At the DFT (r2SCAN) level, InKO₂ (P6₃/mmc, hexagonal) (remark: doubtful) shows a harmonic average of the effective mass of holes over crystal directions of 1.760 mₑ.
At the r2SCAN+rVV10 level, Br₆GeRbSc (P312, trigonal) shows an energy above the hull (EAH) of 34 meV atom⁻¹, an energy of cohesion of 3.50 eV/atom and a mass density of 3.59 g/cm^3.
According to DFT (r2SCAN), a small electron polaron in InLaS₃ (Pnma, orthorhombic) (remark: no self-trapped carrier was found) has a self-trapping energy of 0.00 eV.
At the DFT (r2SCAN) level, IrSi₂Y₂ (P4/mbm, tetragonal) shows a volume of 18.9 Å³/atom.
At the DFT (r2SCAN) level, CaRhAuSi2 (I-4m2) shows a width of the hyperbolic region of 0.00 eV and an average interband ε₂ between 800 and 2500 nm of 35.
According to r2SCAN+rVV10, C₁₄H₁₂MnN₂O₄S (P1̄, triclinic) has an elastic shear modulus of 8.7 GPa, an E-modulus of 22.4 GPa, a transverse contraction ratio of 0.29, a mass density of 1.80 g/cm^3, a bulk modulus under hydrostatic loading of 16.6 GPa and an A^U of 1.7.
At the r2SCAN with HSE06 band edges level, a substitutional F impurity at the O site in MgN₅O₂P₃Sr (P2₁/c, monoclinic) (4e site (0.28, 0.55, 0.45)) shows a (+1/-1) thermodynamic transition level above the valence band edge of 2.90 eV and a (+1/-1) thermodynamic transition level below the conduction band edge of 2.71 eV.
At the DFT (r2SCAN) level, AlFeMn₂ (Imm2, orthorhombic) shows a max. atomic moment of 3.22 μ_B, a μ_0M_s of 0.00 T, a modulus of the electron spin polarization P(EF) of 0.00 % and an energetic preference for ferromagnetism over the lowest-lying alternative ordering of -63 meV per magnetic atom.
At the hybrid DFT (HSE06) level, a substitutional As impurity at the Al site in non-crystalline Al₀.₂₅Si₀.₁₂₅O₀.₆₂₅ (averaged over sites) (remark: this method missed its lab check; a learned potential made the glass; HSE06 spreads holes too much in silica; often inside a band) shows a +1 → +2 charge transition level above the valence band top, atoms fixed in the relaxed structure of charge state +1 of -0.12 eV and a vertical CTL (+1 → +2) depth from the CBM of 5.85 eV.
At the r2SCAN+rVV10 level, BSe₃V (R3̄, rhombohedral) shows a DOS at the Fermi level of 0.47 per eV per atom.
At the r2SCAN+U level, Ba3Mn2NbO9 (C2/m) shows a Néel point of 76 K, a mean-field critical temperature of 970 K, an asymptotic Curie temperature of 787 K, a magnon bandwidth of 273 meV and a maximum magnon velocity of 10 km s⁻¹.
At the r2SCAN+rVV10 level, C10H6N2O2 (P-1) shows an elastic stiffness constant C11 of 17.2 GPa, an elastic stiffness constant C12 of 9.0 GPa, an elastic stiffness constant C13 of 10.6 GPa, an elastic stiffness constant C22 of 32.9 GPa, an elastic stiffness constant C23 of 12.6 GPa and an elastic stiffness constant C33 of 22.5 GPa.
At the DFT (r2SCAN) level, Ba2MgAu4Ga3 (P-4m2) shows a closest Au–Ga contact distance of 2.65 Å, a closest Mg–Au contact distance of 2.72 Å and a closest Ba–Au contact distance of 3.48 Å.
According to DFT (r2SCAN), Ga₃Pd₅Y₂ (Cmc2₁, orthorhombic) has an electron occupation of the 4d subshell per yttrium atom of 2.0, a mean energy of the filled yttrium 4d states measured from the Fermi level of -2.66 eV, an electron occupation of the 4d subshell per palladium atom of 9.3, a mean energy of the filled palladium 4d states measured from the Fermi level of -3.29 eV, an electron occupation of the 4s subshell per gallium atom of 1.2 and a mean energy of the filled gallium 4s states measured from the Fermi level of -6.79 eV.
At the PET-OMat-S (machine-learned potential) level, CuNi₃P₄Sr₂ (P4̄m2, tetragonal) shows an incompressibility of 98 GPa.
According to DFT (r2SCAN), Ag₄Ca₂MgSr (R3̄m, rhombohedral) has a width of the hyperbolic region of 0.00 eV and an average interband ε₂ between 800 and 2500 nm of 40.
According to DFT (r2SCAN), N₄Ta₂Tm (Cmcm, orthorhombic) has a volume of 11.5 Å³/atom.
At the hybrid DFT (HSE06) level, Cs3CoF5 (I4/mcm) shows a computed Eg^dir of 5.33 eV.
At the DFT (r2SCAN) level, AlO₄V (P1̄, triclinic) (evaluated at temperature T = 300 K) shows a phonon frequency at 50% of cumulative κ_lat (grain size 100 nm) of 89 1/cm and a phonon frequency at 90% of cumulative κ_lat (grain size 100 nm) of 275 1/cm.
At the DFT (r2SCAN) level, Cd₄FeRu₃Sc₈ (Pm3̄m, cubic) shows a net spin moment of 0.00 μ_B/atom.
According to rVV10, orthorhombic Sb₂Se₃ (Pnma, orthorhombic) (under biaxial strain of -2% in the (010) plane) has a mean in-plane stress σ∥ (positive = tensile) of -1.014 GPa.
According to DFT (r2SCAN), In₂O₁₂W₃ (Pbcn, orthorhombic) has a mean on-site interatomic force constant (IFC) for In of 271 N/m, a mean on-site interatomic force constant (IFC) for W of 1104 N/m and a mean on-site interatomic force constant (IFC) for O of 294 N/m.
At the DFT (r2SCAN) level, the (101) surface of CoZn (P4/mmm, tetragonal) shows a surface formation energy of 1.59 J/m2.
According to DFT (r2SCAN), Al₃C₄Y₅ (P4/mbm, tetragonal) has an average QTAIM atomic volume of Y of 15.2 Å3, an average QTAIM atomic volume of Al of 16.8 Å3 and an average QTAIM atomic volume of C of 20.7 Å3.
According to DFT-PBEsol, a substitutional Sc impurity at the Ca site in BaCaTe₄ (P4/nbm, tetragonal) (substituted fraction x = 1/8) has a ΔE_sub of 0.77 eV.
According to DFT (r2SCAN), AgCu₃LiZn₄ (Imm2, orthorhombic) has an average bond length from Cu to its 12 closest atoms of 2.645 Å.
According to DFT (r2SCAN), Ca₂NiPd₂ (Immm, orthorhombic) has an enthalpy of formation of -0.50 eV/atom.
At the r2SCAN+rVV10 with HSE06 band edges level, a substitutional O impurity at the Sb site in wurtzite AlSb (remark: further charges may be stable) shows a PL FWHM (300 K, electron capture, initial charge +1) of 0.29 eV.
At the r2SCAN+rVV10 level, S₄SnSr₂ (Pnma, orthorhombic) shows an effective mass of electrons along the crystallographic c axis of 0.53 mₑ, a me* along b of 0.56 mₑ and an electron effective mass along a of 0.99 mₑ.
According to DFT (r2SCAN), GeMg₄Pt₂Si (P6̄m2, hexagonal) has an ωp of 4.32 eV, an rms band velocity at the Fermi level of 7.95 ×10⁵ m/s, a ρ0 × λ of 21.9 ×10⁻¹⁶ Ω m², a minimum plasma frequency of 2.20 eV, a max. plasma freq. of 5.06 eV and a resistivity–mean free path product along the best axis of 16.3 ×10⁻¹⁶ Ω m².
At the r2SCAN+rVV10 level, 1L-PdSe₂ in contact with Ti(0001) (remark: the sheet didn't stay whole) shows an ideal work of separation (unrelaxed) of 5.18 J/m2, a monolayer–substrate separation of 2.02 Å, a WF of the contact of 4.64 eV and a ΔE_vac on adding the sheet of 0.542 eV.
At the DFT (r2SCAN) level, KNd(SO₄)₂·H₂O (P2₁/c, monoclinic) (remark: 4f levels left out) shows an energy above the hull (EAH) of 2 meV atom⁻¹ and a mass density of 3.37 g/cm^3.